Calculated properties

NbMnAl2 (P4/mmm) | DFT-r2SCAN | R(450 nm): 53 % | R(550 nm): 53 % | R(633 nm): 55 % | R(650 nm): 56 %
NiPtScZn (I-4m2) | DFT-r2SCAN | R(450 nm): 44 % | R(550 nm): 55 % | R(633 nm): 59 % | R(650 nm): 60 %
CuIn5 (P4/mmm) | DFT-r2SCAN | R(450 nm): 89 % | R(550 nm): 89 % | R(633 nm): 88 % | R(650 nm): 87 %
N4NbSc2Ti (P2/m) | DFT-r2SCAN | R(450 nm): 20 % | R(550 nm): 52 % | R(633 nm): 71 % | R(650 nm): 73 %